## CaNb3S6 in P6322
DFT-r2SCAN results
E_hull: 0.0 meV atom⁻¹
crystal binding energy relative to isolated atoms: 5.50 eV per atom
D(E_F): 0.38 per eV per atom
γ_band: 9.0 mJ/(mol K²)
volumetric mass density: 4.04 g/cc

## TmWO4Cl in P-1
DFT-r2SCAN results
heat capacity C_v at 50 K: 35.7 J/(mol K)
heat capacity C_v at 100 K: 77.0 J/(mol K)
heat capacity C_v at 200 K: 118.3 J/(mol K)
heat capacity C_v at 298 K: 137.2 J/(mol K)
heat capacity C_v at 600 K: 161.0 J/(mol K)
heat capacity C_v at 1000 K: 169.4 J/(mol K)

## TaNbZn in Cmmm
DFT-r2SCAN results
E_hull: 92 meV atom⁻¹
crystal binding energy relative to isolated atoms: 5.32 eV per atom
D(E_F): 0.53 per eV per atom
γ_band: 3.78 mJ/(mol K²)
volumetric mass density: 11.29 g/cc
SOC-corrected formation energy: -0.038 eV per atom

## Sc3NiRu2 in P4/mmm
DFT-r2SCAN results
E_hull: 0.0 meV atom⁻¹
crystal binding energy relative to isolated atoms: 5.48 eV per atom
D(E_F): 0.36 per eV per atom
γ_band: 5.10 mJ/(mol K²)
volumetric mass density: 6.82 g/cc

## KNiTc2O8 in C2/m
r2SCAN+U results
E_hull: 65 meV atom⁻¹
D(E_F): 0.27 per eV per atom
γ_band: 7.7 mJ/(mol K²)
volumetric mass density: 3.65 g/cc

## Ce2S3F in Ibam
DFT-r2SCAN results
E_hull: 83 meV atom⁻¹
crystal binding energy relative to isolated atoms: 5.58 eV per atom
D(E_F): 1.65 per eV per atom
γ_band: 23.34 mJ/(mol K²)
volumetric mass density: 4.63 g/cc

## Cu2STe in P-4m2, +0.8% biaxial strain in the (100) plane
PBEsol+DMFT results
Sommerfeld coefficient: 5.144 mJ/(mol K²)

## TaGeAs in P4/nmm
DFT-r2SCAN results
E_hull: 33 meV atom⁻¹
crystal binding energy relative to isolated atoms: 5.29 eV per atom
D(E_F): 0.26 per eV per atom
γ_band: 1.83 mJ/(mol K²)
volumetric mass density: 10.74 g/cc
SOC-corrected formation energy: -0.388 eV per atom

## GaCr4N3 in Cmcm
DFT-r2SCAN results
E_hull: 17 meV atom⁻¹
crystal binding energy relative to isolated atoms: 4.56 eV per atom
D(E_F): 0.26 per eV per atom
γ_band: 4.88 mJ/(mol K²)
volumetric mass density: 6.44 g/cc

## Ti5Al in Cmmm
PBEsol+DMFT results
Sommerfeld coefficient: 24.762 mJ/(mol K²)

## Ba3Mo2O8 in C2
r2SCAN+U results
heat capacity C_v at 50 K: 88 J/(mol K)
heat capacity C_v at 100 K: 164 J/(mol K)
heat capacity C_v at 200 K: 233 J/(mol K)
heat capacity C_v at 298 K: 265 J/(mol K)
heat capacity C_v at 600 K: 304 J/(mol K)
heat capacity C_v at 1000 K: 317 J/(mol K)

## Sc4GeN2S in P-6m2
DFT-r2SCAN results
E_hull: 91 meV atom⁻¹
crystal binding energy relative to isolated atoms: 5.84 eV per atom
D(E_F): 0.29 per eV per atom
γ_band: 5.52 mJ/(mol K²)
volumetric mass density: 4.36 g/cc

## V6FePd in Pm-3
DFT-r2SCAN results
E_hull: 9 meV atom⁻¹
crystal binding energy relative to isolated atoms: 4.71 eV per atom
D(E_F): 0.69 per eV per atom
γ_band: 12.96 mJ/(mol K²)
volumetric mass density: 7.41 g/cc

## La2Ni3PtSb4 in P-4m2
DFT-r2SCAN results
E_hull: 25 meV atom⁻¹
crystal binding energy relative to isolated atoms: 4.57 eV per atom
D(E_F): 0.39 per eV per atom
γ_band: 9.1 mJ/(mol K²)
volumetric mass density: 9.02 g/cc
SOC-corrected formation energy: -0.789 eV per atom

## antiperovskite Co3InN
DFT-r2SCAN results
heat capacity C_v at 50 K: 19.5 J/(mol K)
heat capacity C_v at 100 K: 59.0 J/(mol K)
heat capacity C_v at 200 K: 93.5 J/(mol K)
heat capacity C_v at 298 K: 107.0 J/(mol K)
heat capacity C_v at 600 K: 119.5 J/(mol K)
heat capacity C_v at 1000 K: 123.0 J/(mol K)

## CaIr12B6 in R-3m
DFT-r2SCAN results
E_hull: 77 meV atom⁻¹
crystal binding energy relative to isolated atoms: 6.82 eV per atom
D(E_F): 0.67 per eV per atom
γ_band: 29.8 mJ/(mol K²)
volumetric mass density: 16.32 g/cc
SOC-corrected formation energy: -0.243 eV per atom

## Ni2AlO4 in Imma
r2SCAN+U results
E_hull: 55 meV atom⁻¹
D(E_F): 0.17 per eV per atom
γ_band: 2.80 mJ/(mol K²)
volumetric mass density: 5.19 g/cc

## TiTe4 in P4/mcc
PBEsol+DMFT at 600 K with a fixed double counting results
magnetic-ion contribution to the states at the poorer edge of the DMFT gap (0 if there is no gap or a wide band sets it): 0.00 %
electronic heat capacity coefficient by DMFT: 4.35 mJ/(mol K²)

## Nb4Ti3Mo2 in P-3m1
PBEsol+DMFT results
Sommerfeld coefficient: 35.901 mJ/(mol K²)

## Zr2NbAl2 in P4/mbm
DFT-r2SCAN results
E_hull: 113 meV atom⁻¹
crystal binding energy relative to isolated atoms: 5.35 eV per atom
D(E_F): 0.79 per eV per atom
γ_band: 9.30 mJ/(mol K²)
volumetric mass density: 5.58 g/cc

## ScV2 in P6/mmm, +2% biaxial strain in the (0001) plane
PBEsol+DMFT results
Sommerfeld coefficient: 9.303 mJ/(mol K²)

## hexagonal lithium zinc antimonide (LiZnSb), element: Li
r2SCAN, harmonic results
upper-to-lower edge frequency ratio of the lowest phonon band gap (r2SCAN, 1 if no gap): 1
zero-point energy (ZPE) calculated with r2SCAN: 28.1 meV atom⁻¹
vibrational entropy S_vib at 298 K (r2SCAN): 108.6 J/(mol K)
centroid of the Li-projected phonon DOS calculated with r2SCAN: 205 1/cm
⟨F⟩_Li (r²SCAN): 18 N/m
r2SCAN rms vibrational amplitude of Li per Cartesian direction at 0 K: 0.1142 angstrom

## MoCr5Rh6 in P2/m
DFT-r2SCAN results
crystal binding energy relative to isolated atoms: 4.79 eV per atom
D(E_F): 0.84 per eV per atom
γ_band: 23.9 mJ/(mol K²)
volumetric mass density: 9.77 g/cc

## Li2ScHfPd2In2 in P-4m2
DFT-r2SCAN results
E_hull: 0.0 meV atom⁻¹
crystal binding energy relative to isolated atoms: 3.95 eV per atom
D(E_F): 0.47 per eV per atom
γ_band: 8.88 mJ/(mol K²)
volumetric mass density: 8.20 g/cc
SOC-corrected formation energy: -0.630 eV per atom